## Li8SnB (R-3m)
r2SCAN meta-GGA results
total magnetization per formula unit: 0.00 Bohr magnetons

## CsRbSe (Pnma)
DFT (PBE) results
total magnetization per formula unit: 0.00 Bohr magnetons

## CrRh4 (I4/m)
DFT-LDA results
total magnetization per formula unit: 0.96 Bohr magnetons

## Rb2KUO4 (C2/m)
r2SCAN+U results
total magnetization per formula unit: 0.00 Bohr magnetons

## harmunite (CaFe2O4)
r2SCAN+U+rVV10 results
total magnetization per formula unit: 0.00 Bohr magnetons

## Bi2TeO6 (P2_12_12_1)
HSE06 hybrid DFT results
total magnetization per formula unit: 0.00 Bohr magnetons

## La2AcPuO8 (P2/m)
r2SCAN+U results
total magnetization per formula unit: 1.00 Bohr magnetons

## Sc2Fe3Si3 (Cmcm)
r2SCAN meta-GGA results
total magnetization per formula unit: 0.00 Bohr magnetons

## Cr2VO5 (Cmcm)
PBE+U results
total magnetization per formula unit: 7.00 Bohr magnetons

## Li2WS4 (I-42m)
r2SCAN+D4 results
total magnetization per formula unit: 0.00 Bohr magnetons

## FeCoSi2 (Fm-3m)
r2SCAN meta-GGA results
total magnetization per formula unit: 1.2 Bohr magnetons

## Au4ZrO4 (R-3m)
r2SCAN meta-GGA results
total magnetization per formula unit: 0.00 Bohr magnetons

## NaAlS2 (I4/mcm)
DFT (PBEsol) results
total magnetization per formula unit: 0.00 Bohr magnetons

## Mn3C4Sb (C2/m)
r2SCAN+rVV10 results
total magnetization per formula unit: 3.01 Bohr magnetons

## Ba2CoAgAs2 (Pmm2)
DFT (PBEsol) results
remark: another spin order may be lower
total magnetization per formula unit: 1.20 Bohr magnetons

## Ag2S2O5 (P2_1/c)
r2SCAN+rVV10 results
total magnetization per formula unit: 0.00 Bohr magnetons